- Ga₂SiTe (I4̄2d): HSEsol unit cell volume 403.7 Å³, number of formula units Z 4, volume per atom 25.23 Å³
- FeB-type lanthanum monosilicide: PET-OMATPES (a learned potential that was trained on r2SCAN), at its own relaxed structure and not DFT's unit cell volume 207.0 Å³, number of formula units Z 4
- FeLiO₄Sb (Pnma): GGA-PBEsol (remark: not the ground state) volume of the unit cell (28 atoms) 330.7 Å³
- Nb₂Te₃ (P2₁/m): PET-OMAD-S (machine-learned potential) conventional cell volume 237.9 Å³, number of formula units Z 2
- CrLi₆Na₂O₆ (P6₃cm): PBE+U unit cell volume (Z = 2) 329.7 Å³
- B₂OsYb (Pnma): r²SCAN cell volume 192.0 Å³, number of atoms in the cell 16
- YC (yttrium monocarbide) (F4̄3m): HISS+SOC volume of the unit cell (Z = 4) 160.5 Å³
- CuNiCo4S8 (F-43m): r²SCAN volume of the unit cell 827.1 Å³, number of atoms in the cell 56, volume per atom 14.77 Å³
- AsPTa₂ (P6̄m2): MACE-MPA-0 (machine-learned potential) unit-cell volume 65.17 Å³, number of formula units Z 1
- InSc₂Zr (P4/mmm): HSE conventional cell volume (Z = 1) 92.77 Å³, volume per atom 23.19 Å³
- In2SnSTe2 (P3m1): PET-MAD-S 1.6 (machine-learned potential) conventional cell volume (6 atoms) 171.8 Å³, volume per atom 28.63 Å³
- Ba₂LaNbO₆ (C2/m): LC-ωPBE unit-cell volume (20 atoms) 319.6 Å³, volume per atom 15.98 Å³
- alpha-magnesium antimonide: GGA-PBEsol volume of the unit cell 129.1 Å³, number of formula units Z 1
- As₂C₂Zr₃ (P3̄m1): r²SCAN volume of the conventional unit cell (7 atoms) 114.2 Å³
- HgPbSTe (Pmm2): r²SCAN volume of the conventional unit cell 284.6 Å³, number of atoms in the cell 8, volume per atom 35.58 Å³
- AlAs₄B₄N (R3m): GGA-PBEsol cell volume (hexagonal axes, 30 atoms) 394.8 Å³
- Mn₂Ni₄PdPt (Pmmm): HSE (remark: doubtful: it relaxed to a cell whose proportions differ from the given one's by over 8%) unit cell volume (8 atoms) 106.8 Å³
- Rb2AgAsF6 (Fm-3m): GGA-PBEsol cell volume (40 atoms) 693.4 Å³
- Ir (iridium) (I4/mmm): HSE unit cell volume 28.92 Å³, number of atoms in the cell 2, volume per atom 14.46 Å³
- Al₇NiTi₄ (Immm): EAM (force field) volume of the unit cell 397.5 Å³, number of atoms in the cell 24, volume per atom 16.56 Å³
- BrPRbSc (R3m): GGA-PBE conventional cell volume (hexagonal axes, 12 atoms) 343.9 Å³
- ordered Sn₀.₅Ge₀.₂₅Si₀.₂₅O₂ (P2/m): GGA-PBEsol volume of the conventional unit cell 124.4 Å³, number of atoms in the cell 12, volume per atom 10.37 Å³
- ordered K₀.₅Na₀.₅InSi (P4mm): r²SCAN unit cell volume 160.3 Å³, number of atoms in the cell 6, volume per atom 26.71 Å³
- AgLi₃Lu₄Se₈ (P3̄m1): PET-OMAD-S (machine-learned potential) conventional cell volume (16 atoms) 346.5 Å³
- Ge2NCl (Pmn21): rev-vdW-DF2 cell volume V (Z = 2) 142.3 Å³
- CoGa₂Mn₃V₂ (R3m): r²SCAN cell volume V (hexagonal axes, Z = 3) 320.9 Å³
- CdCsSe₃Y (Cmcm): r2SCAN+rVV10 volume of the unit cell (24 atoms) 745.4 Å³
- NbO₆Pb₂Sn (Fm3̄m): GGA-PBE unit-cell volume 563.9 Å³, number of formula units Z 4, volume per atom 14.10 Å³
- MgZn2Be3As3H3 (R3): PET-OMat-S (machine-learned potential) volume of the unit cell (hexagonal axes, Z = 3) 476.8 Å³, volume per atom 13.25 Å³
- NaSbTe2 (P4/mmm): r²SCAN conventional cell volume (Z = 1) 120.6 Å³, volume per atom 30.14 Å³
- Sn₂TmZn (P4/nmm): GGA-PBEsol cell volume V (8 atoms) 178.3 Å³
- InSe₂ (C2/m): r2SCAN+D3(BJ) cell volume (Z = 4) 313.8 Å³, volume per atom 26.15 Å³